DFT results

Crystal	Symmetry	Functional	Rms displacement along one axis at 298 K (Rb) [Å]	Rms displacement along one axis at 298 K (Zn) [Å]	Rms displacement along one axis at 298 K (Ge) [Å]	Rms displacement along one axis at 298 K (Se) [Å]
Rb2ZnGeSe4	I-42m	r2SCAN+rVV10	0.136	0.128	0.107	0.115